Calculated properties

At the SOGGA level, Mg_W in scheelite-type calcium tungstate (1-in-8 replacement) shows a net spin magnetization integrated over the cell of 3.999 μB and a largest local spin magnetic moment μ_spin of 0.672 μB.
At the DFT-LDA level, a neutral Br vacancy in tetragonal BiOBr in P4/nmm (24-atom cell) (remark: doubtful) shows a net spin magnetization integrated over the cell of 0.320 μB and a largest local spin magnetic moment μ_spin of 0.015 μB.
At the r²SCAN+rVV10 level, P_S (site 2 of 3) in Ge2S3Se in Cm, no. 8 (dopant: P, 8.33%) shows a net spin magnetization integrated over the cell of 1 μB and a largest local spin magnetic moment μ_spin of 0.462 μB.
According to GGA-PBEsol, Rh_Si (site 5 of 5) in silicon carbide in P3m1, no. 156 (1-in-20 replacement) (remark: doubtful) has a net spin magnetization integrated over the cell of 0.260 μB and a largest local spin magnetic moment μ_spin of 0.097 μB.
At the RS-DDH level, Ti_Al (site 1 of 2) in InYAl2N4 in P3m1, no. 156 (ε_biaxial = +3%, strain plane (0001) in the ordered-cell basis, doping level 1/8) (remark: doubtful) shows a net spin magnetization integrated over the cell of 0.500 μB and a largest local spin magnetic moment μ_spin of 0.350 μB.
At the GGA-PBEsol level, Mg_Ag in Co2AgCu2 in R-3m, no. 166 (1-in-7 replacement) (remark: doubtful) shows a net spin magnetization integrated over the cell of 22.28 μB.